Computed values

LDA run on F2Pb (Fm-3m, no. 225) finished: volume of the unit cell (12 atoms) = 195.2 Å³
GGA-PBEsol run on Ti2SnN (P63/mmc) finished: volume of the conventional unit cell (Z = 2) = 113.3 Å³
rigid-ion Morse (force field) run on cubic ZrBaO3 (Pm-3m, no. 221) finished: volume of the unit cell = 73.89 Å³, number of atoms in the cell = 5
r²SCAN run on PdTe2 (P-3m1) finished: conventional cell volume = 75.32 Å³, number of formula units Z = 1
PET-OMAD-S (machine-learned potential) run on LaSn2 (Cmmm) finished: volume of the conventional unit cell (12 atoms) = 329.9 Å³, volume per atom = 27.49 Å³
r²SCAN run on Zn2In2GaGe (P1) finished: cell volume V = 119.4 Å³, number of formula units Z = 1
LDA run on KCsCl2 (C2/m, no. 12) finished: volume of the unit cell (8 atoms) = 227.8 Å³
r²SCAN run on GaZnRhMn (F-43m, no. 216) finished: cell volume V (Z = 4) = 219.5 Å³, volume per atom = 13.72 Å³
GGA-PBEsol run on Bi5InSr2 (Cmmm, no. 65) finished: unit cell volume (Z = 2) = 486.9 Å³
GGA-PBEsol run on La5Ga3 (P63/mcm) (remark: doubtful: it relaxed to a cell whose proportions differ from the given one's by over 8%) finished: unit-cell volume (16 atoms) = 463.7 Å³
r²SCAN run on MgVO3 (Cmcm) finished: unit-cell volume (Z = 4) = 277.2 Å³, volume per atom = 13.86 Å³
r2SCAN+rVV10 run on InSiTe3 (R-3, no. 148) finished: cell volume (hexagonal axes, Z = 6) = 939.0 Å³
HSE06 run on ferroelectric NbLiO3 (R3c, no. 161) finished: unit cell volume (hexagonal axes) = 315.9 Å³, number of formula units Z = 6, volume per atom = 10.53 Å³
r2SCAN+rVV10 run on HfLiCs2Sb2 (Ibam, no. 72) finished: unit cell volume (Z = 4) = 858.7 Å³
r²SCAN run on Ag2CdSiS4 (I-42m) finished: cell volume V = 356.3 Å³, number of formula units Z = 2
r²SCAN run on BiSnHg2Cs3 (P2_1/m, no. 11) finished: unit-cell volume = 651.7 Å³, number of atoms in the cell = 14, volume per atom = 46.55 Å³
r2SCAN+rVV10 run on Sc3Se3S (Cm, no. 8) finished: conventional cell volume (14 atoms) = 307.9 Å³
GGA-PBEsol run on MgO (Fm-3m) finished: conventional cell volume = 75.04 Å³, number of atoms in the cell = 8, volume per atom = 9.381 Å³
r²SCAN run on Ba25Ra7O32 (P-6m2, no. 187) finished: volume of the unit cell = 1345 Å³, number of formula units Z = 1
MACE-MPA-0 (machine-learned potential) run on GaInPAs (R3m, no. 160) finished: cell volume V (hexagonal axes) = 303.7 Å³, number of atoms in the cell = 12, volume per atom = 25.31 Å³
r2SCAN+D3(BJ)-ATM run on BaZnLa2O5 (Immm) finished: unit cell volume = 280.2 Å³, number of formula units Z = 2
HSE06 run on BeCd3SeTe3 (P3m1, no. 156) finished: unit cell volume (8 atoms) = 243.1 Å³
GGA-PBEsol run on MgZn2Al2O6 (R3m) finished: unit cell volume (hexagonal axes) = 346.0 Å³, number of atoms in the cell = 33, volume per atom = 10.49 Å³
rVV10 run on Bi2SSe2 (R-3m, no. 166) finished: cell volume V (hexagonal axes) = 431.9 Å³, number of atoms in the cell = 15, volume per atom = 28.80 Å³